DFT results

Compound, Symmetry, Functional, Remark, Result
Fe6CN, R-3, r2SCAN + SOC, -, magnetic anisotropy constant 1.22 MJ/m³; magnetic anisotropy energy 0.10 meV per magnetic atom; magnetic anisotropy field 1.5 T; magnetic hardness parameter 0.60; bound on the energy product 837 kJ/m³; spin magnetisation 2.05 T
"largely disordered SrTa deposited on amorphous ZrO₂, with 7 O/nm² at the interface", -, r2SCAN with HSE06 band edges, a learned potential made the glass; doubtful, hole barrier 4.349 eV